Calculated properties

According to r²SCAN+rVV10, SrB2S4 [R-3] has a unit-cell volume (hexagonal axes, 63 atoms) of 1380 Å³. According to HSE06, YMg5Al9C10 [P1] has a volume of the conventional unit cell of 296.0 Å³ and a number of formula units Z of 1. According to r²SCAN+rVV10, MgZn3S4 [I-42m] has a volume of the unit cell of 321.8 Å³ and a number of formula units Z of 2. According to r²SCAN+rVV10, YCuIn2 [Cmcm] has a unit cell volume (16 atoms) of 337.0 Å³. According to r2SCAN, Mn3Fe [R-3m] has a volume of the unit cell (hexagonal axes) of 153.5 Å³ and a number of atoms in the cell of 12. At the r²SCAN+rVV10 level, Au2SbSe3 [P-1] shows a volume of the unit cell of 317.4 Å³, a number of atoms in the cell of 12 and a volume per atom of 26.45 Å³. At the r2SCAN level, Li2CeP2 [P-3m1] shows a unit-cell volume (5 atoms) of 99.35 Å³ and a volume per atom of 19.87 Å³. According to rev-vdW-DF2, rock salt TiN [Fm-3m] has a cell volume V of 75.66 Å³ and a number of atoms in the cell of 8.